First-principles data

| Compound | Space group | Method | Energy above hull (E_hull) [meV atom⁻¹] | E_coh per atom [eV atom⁻¹] | Density of states at the Fermi level [per eV per atom] | Bare Sommerfeld coefficient [mJ/(mol K²)] | Calculated density [g cm⁻³] |
|---|---|---|---|---|---|---|---|
| BaCa2La | P4/mmm, #123 | DFT (r2SCAN) | 65 | 2.47 | 0.95 | 8.92 | 3.16 |